formula & space group & case & method & result \\
\hline
TiNbMn & Imma & - & r2SCAN & abs(C$_{Q}$) for Nb 55.9 MHz; highest-frequency Nb NQR line 9.21 MHz; electric field gradient V$_{zz}$ at Mn -1.44 ×10²¹ V/m²; EFG asymmetry parameter η at the Mn site 0.03; abs(C$_{Q}$) for Mn 11.5 MHz; highest-frequency Mn NQR line 3.44 MHz \\
Cs2Ce2TeS3 & P3m1 & - & r2SCAN+rVV10 & electron effective mass 1.90 mₑ \\
MgHfIrAl & F$\bar{4}$3m & - & PET-OMat-S (machine-learned potential) & lowest Γ-point phonon frequency excluding acoustic modes (imaginary reported as negative) 130.8 cm-1 \\
Sm2Mo2C3 & C2/m & - & r2SCAN & stiffness matrix element C$_{46}$ 13.0 GPa \\
C$_{8}$H$_{16}$Au$_{2}$N$_{8}$Zn & C2/m & electron carriers & HSE06 + spin-orbit coupling & maximum PF/τ at 300 K 19 ×10¹⁰ W/(m K² s); maximum PF/τ at 600 K 35 ×10¹⁰ W/(m K² s); maximum PF/τ at 900 K 44 ×10¹⁰ W/(m K² s) \\
hexagonal RbLi₂(BH₄)₃ & P6₂22, no. 180 & mobile electrons & HSE06 + spin-orbit coupling & Seebeck coefficient at 600 K and a carrier concentration of 1e+18 cm⁻³ -495 uV/K; Seebeck coefficient at 600 K and a carrier concentration of 1e+19 cm⁻³ -299 uV/K; Seebeck coefficient at 600 K and a carrier concentration of 1e+20 cm⁻³ -121 uV/K; Seebeck coefficient at 600 K and a carrier concentration of 1e+21 cm⁻³ -21 uV/K \\
Ra$_{3}$MnSn$_{2}$O$_{9}$ & P$\bar{3}$m1 & - & r2SCAN+U shifted to the HSE06 gap & theoretical excess of the optical onset over the energy gap 0.40 eV; threshold energy for direct absorption of 10 per micrometer 2.50 eV; direct absorption coefficient at 589 nm 0.42 per μm; maximum theoretical PV efficiency for a 0.5-micrometer-thick absorber (direct absorption only) 16.0 % \\
Ca3Ta2O8 & Cmce & - & r2SCAN & first moment of the normalized calcium partial phonon density of states 228 cm-1; first moment of the normalized tantalum partial phonon density of states 183 cm-1; first moment of the normalized oxygen partial phonon density of states 434 cm-1 \\
Pt$_{4}$Cu$_{3}$Si & I4/mmm & - & r2SCAN & stiffness matrix element C$_{11}$ 301 GPa; stiffness matrix element C$_{12}$ 176 GPa; stiffness matrix element C$_{13}$ 198 GPa; stiffness matrix element C$_{33}$ 247 GPa; stiffness matrix element C$_{44}$ 90.9 GPa; stiffness matrix element C$_{66}$ 95.6 GPa \\
Zr$_{2}$AuB$_{2}$ & Cmmm & - & r2SCAN & electronic DOS at the Fermi energy 0.48 per eV per atom \\
K2Mo(BO3)2 & P-1 & - & r2SCAN+U shifted to the HSE06 gap & refractive index in the long-wavelength limit 1.87; electronic dielectric constant 3.51; real refractive index (589 nm) 1.90; optical anisotropy Δn in the long-wavelength limit 0.218; birefringence at 589 nm 0.256; threshold energy for direct absorption of 1 per micrometer 1.92 eV \\
RbTl(SeH)2 & I4/m & - & HSE06 & theoretical bandgap energy 2.33 eV \\
Ca$_{3}$Ag$_{7}$Al$_{2}$ & R$\bar{3}$m & - & r2SCAN & Ag 4d electron count per atom (filled states) 9.8; E$_{F}$-referenced center of mass of the occupied Ag 4d partial DOS -5.21 eV; Al 3p electron count per atom (filled states) 2.7; E$_{F}$-referenced center of mass of the occupied Al 3p partial DOS -3.04 eV \\
Cu2CdSiS4 & Pmn21 & S vacancy & the study of a defect in HSE06 (with r2SCAN+rVV10's lattice and size correction) & HSE06 donor charge transition level below the conduction band minimum 2.21 eV; acceptor transition level of the defect above the valence band maximum (HSE06) 1.97 eV; depth of the deepest anion vacancy level from the nearest band edge (HSE06) 0.43 eV \\
CsBiZn$_{2}$Br$_{8}$ & R$\bar{3}$ & - & r2SCAN+rVV10 & energy separation between the two highest valence bands 0.00 eV \\
CaNbO3 & Pnma & - & r2SCAN & a-axis thermal pressure coefficient at 300 K 3.4 MPa/K; thermal pressure slope ∂P$_{th}$/∂T along b at 300 K 5.0 MPa/K; temperature derivative of thermal pressure in the c direction at 300 K 4.6 MPa/K \\
Hf3SnN2 & P63/mmc & (0001) surface & r2SCAN & surface energy γ 1.61 J/m² \\
BaMgZnO$_{3}$ & Cmcm & - & HSE06 & theoretical minimum direct energy gap 3.95 eV; theoretical E$_{g}$ (with SOC) 3.93 eV \\
Na$_{2}$SeO$_{4}$ (disodium selenate) & Fddd & - & r2SCAN & Se 4p electron count per atom (filled states) 1.4; Se 4p-band center vs. VBM (occupied states) -4.96 eV; O 2p electron count per atom (filled states) 5.0; O 2p-band center vs. VBM (occupied states) -1.88 eV \\
SnGeSi$_{6}$ & Pmm2 & - & HSE06 & distance from germanium to the furthest atom in its first coordination sphere 2.415 Å \\
(001) Ca$_{3}$AlSb$_{3}$ surface & Pnma & Ca termination above CaSb, from the bulk band edges & HSE06 & surface ionization potential (IP) 2.76 eV \\
(20$\bar{2}$1) GdRu$_{3}$B$_{2}$ surface & P6/mmm & - & r2SCAN & surface energy γ 2.25 J/m² \\
SrPdAu & Imma & - & r2SCAN & mean Bader charge on strontium atoms 1.34 e; mean Bader charge on palladium atoms -0.59 e; mean Bader charge on gold atoms -0.75 e \\
Pb2SnTa4O13 & Cm & - & PBEsol & volume per atom 14.7 Å3/atom \\